Calculated properties

According to DFT (PBE), TiNbVN3 (#156) has a conventional cell volume of 58.87 Å³ and a number of formula units Z of 1.
According to vdW-DF3-opt2, lacunar spinel GaNb4S8 has a conventional cell volume (52 atoms) of 994.2 Å³.
At the r2SCAN meta-GGA level, Ti2NiAl3 (#194) shows a conventional cell volume (Z = 2) of 177.8 Å³.
According to PET-OMAD-S (machine-learned potential), Au2Pb2BiSb (#115) has a cell volume V of 164.7 Å³, a number of formula units Z of 1 and a volume per atom of 27.45 Å³.
At the r2SCAN meta-GGA level, Mg6HfO8 (#225) shows a cell volume V (Z = 4) of 628.2 Å³ and a volume per atom of 10.47 Å³.
According to SevenNet-0 (machine-learned potential), ordered InTe0.5Se0.5 (#123) has a unit cell volume (4 atoms) of 115.2 Å³.
According to MACE-MPA-0 (machine-learned potential), Pb3C2Ge (#44) has a unit-cell volume of 267.8 Å³ and a number of atoms in the cell of 12.
At the r2SCAN meta-GGA level, ordered MgGe0.5Si0.5N2 (#7) shows a cell volume (16 atoms) of 178.3 Å³.
At the rSCAN level, NbTiC (#129) shows a unit-cell volume (6 atoms) of 81.93 Å³ and a volume per atom of 13.65 Å³.
According to DFT-LDA, MgZnO2 (#122) has a cell volume V of 185.3 Å³ and a number of formula units Z of 4.
According to r²SCAN+rVV10, KHoO2 (#166) has a unit cell volume (hexagonal axes) of 187.0 Å³ and a number of formula units Z of 3.
At the DFT (PBEsol) level, Ti4InSiN2 (P-6m2) shows a unit cell volume (8 atoms) of 104.3 Å³.
According to DFT (PBE), CuAl3 (#221) has a unit cell volume of 60.91 Å³ and a number of atoms in the cell of 4.
According to DFT (PBEsol), NiPdSi4 (#123) has a unit cell volume (6 atoms) of 86.75 Å³.
According to optB86b-vdW, LiZnPS4 (#82) has a unit cell volume of 293.7 Å³, a number of atoms in the cell of 14 and a volume per atom of 20.98 Å³.
At the r²SCAN+U level, MgCoF6 (#12) shows a unit cell volume (16 atoms) of 191.0 Å³.